With r²SCAN+rVV10, we obtain for KNa2InCl4 (space group P2/m) a mean Bader basin volume (K) of 20.6 Å³, a mean Bader basin volume (Na) of 9.4 Å³, a mean Bader basin volume (In) of 29.7 Å³ and a mean Bader basin volume (Cl) of 34.7 Å³.
With r2SCAN, we obtain for ScZrSn$_2$ (space group P2/c) a mean Bader basin volume (Sc) of 12.8 Å³, a mean Bader basin volume (Zr) of 17.8 Å³ and a mean Bader basin volume (Sn) of 31.5 Å³.